Simulation summary

| Crystal | Symmetry | Case | Method | DMFT magnetic-ion character of the band-edge states (lesser of the two edge values, 0 if there is no gap or a broad band defines it) [%] | Electronic heat capacity coefficient by DMFT [mJ/(mol K²)] | lab value |
|---|---|---|---|---|---|---|
| ZnCo$_4$O$_8$ | F$\bar{4}$3m | double counting: following, kelvin: 600 | PBEsol+DMFT at 600 K | 0.0 | 82 | - |
| NaCo2O4 | C2/m | double counting: following, kelvin: 600 | PBEsol+DMFT at 600 K | 0.0 | 21.0 | NaCo2O4 (P63/mmc): Sommerfeld coefficient = 49.98 mJ/(mol K²) (approximate value) |
| NiV$_3$S$_6$ | C2/m | double counting: fixed, kelvin: 600 | PBEsol+DMFT at 600 K with a fixed double counting | 0.0 | 61 | - |
| Ni$_6$GaGe | P$\bar{6}$m2 | double counting: fixed, kelvin: 600 | PBEsol+DMFT at 600 K with a fixed double counting | 0.0 | 19.2 | - |
| Ni$_2$CoSe$_4$ | Fd$\bar{3}$m | double counting: fixed, kelvin: 600 | PBEsol+DMFT at 600 K with a fixed double counting | 0.0 | 14.0 | - |